CuTe<sub>2</sub>Ti<sub>6</sub> [P-62m]
functional: DFT (r2SCAN)
conventional cell volume: 158.5 Å³
number of formula units Z: 1
volume per atom: 17.61 Å³

CuIrO<sub>6</sub>Sr<sub>3</sub> [C2/c]
functional: DFT (r2SCAN)
volume of the unit cell: 606.8 Å³
number of formula units Z: 4